DFT results

Bi5MnZr10 (I422) was studied in r2SCAN, where its E above hull equals 0.0 meV/atom, its cohesive energy equals 4.89 eV/atom, its Fermi-level density of states equals 0.71 per eV per atom, its unrenormalized Sommerfeld coefficient γ0 equals 26.7 mJ/(mol K²), its crystal density equals 9.11 g/cm3 and its formation energy per atom including spin-orbit coupling equals -0.384 eV/atom.